{"formula": "ZrTi5", "sg": "P-6m2", "xc": "EAM (force field)", "unit cell volume [Å³]": 112.8, "number of formula units Z": 1}
{"formula": "Ti6MoWCo4", "sg": "I4/mmm", "xc": "HISS", "unit cell volume [Å³]": 329.9, "number of atoms in the cell": 24, "volume per atom [Å³]": 13.75}
{"formula": "silver antimony disulfide", "sg": "Fdd2", "xc": "r²SCAN+rVV10", "conventional cell volume (Z = 8) [Å³]": 690.9}
{"formula": "thorium nitride chloride", "sg": "R-3m", "xc": "HSE06", "unit-cell volume (hexagonal axes, 18 atoms) [Å³]": 431.6}
{"formula": "SnGe", "sg": "P63/mmc", "xc": "PET-OMat-S (machine-learned potential)", "conventional cell volume [Å³]": 101.5, "number of formula units Z": 2}
{"formula": "RbCuCdI6", "sg": "P2", "xc": "r²SCAN+rVV10", "volume of the unit cell (Z = 1) [Å³]": 375.6, "volume per atom [Å³]": 41.73}
{"formula": "Hf5Ge2N4", "sg": "P-6m2", "xc": "r2SCAN", "unit cell volume [Å³]": 150.3, "number of formula units Z": 1}
{"formula": "thorium monosilicide", "sg": "Pnma", "xc": "PBEsol", "cell volume V [Å³]": 188.2, "number of atoms in the cell": 8}